First-principles data

Formula, Symmetry, Case, Theory, Remark, Result
hexagonal NdGdH2Cl4, P-6m2, -, r2SCAN+rVV10, -, hole mass (in the ab plane) 3.7 m_e; hole mass (along c) 4.1 m_e
stannite Cu2ZnSnSe4, -, -2% biaxial strain in the (110) plane, DFT (PBEsol), -, "energy relative to the unstrained cell 6.361 meV/atom; mean in-plane stress, positive in tension -2.283 GPa"
TlNiInI6, P-1, -, r2SCAN+U, -, density 4.51 g/cm³; energy above competing phases 28 meV/atom
orthorhombic Mg3Cu2Zn9, Immm, -, r2SCAN meta-GGA, -, field gradient Vzz (Cu) 2.56 ×10²¹ V/m²; field gradient's asymmetry (Cu) 0.35; quadrupole coupling size (Cu) 13.6 MHz; highest NQR line (Cu) 6.94 MHz
a-Si29.1Ca9.2O50.6N11.1, -, -, r2SCAN+rVV10, a learned potential made the glass; this method failed its lab check; its conductivities tend to be low, Allen-Feldman thermal conductivity (600 K) 1.08 W/(m K)
monoclinic Eu5O4(SeO3)2Br3, C2/m, -, r2SCAN meta-GGA, -, cohesive energy 4.75 eV/atom; density 6.23 g/cm³
α-Al2O3, R-3c, complex formed by a Cl-for-O substitution and the O self-interstitial, HSE06 hybrid DFT, Cl_O–O_i(+5) can rearrange into a lower defect; Cl_O–O_i(+5) has rearranged away from the named sites; Cl_O–O_i(+5) may not be converged, metastable transition level above valence band (+5/+4) 0.34 eV; metastable transition level below conduction band (+5/+4) 7.77 eV
rhombohedral Ag2Cd3P10, R3m, "Si-for-P substitution, site 3a at 0 0 0.53, in the growth that favours it most", r2SCAN with HSE06 band edges, -, formation energy with Fermi level at valence band top (charge +1) 1.42 eV; formation energy with Fermi level at valence band top (charge 0) 1.12 eV; formation energy with Fermi level at valence band top (charge -1) 1.69 eV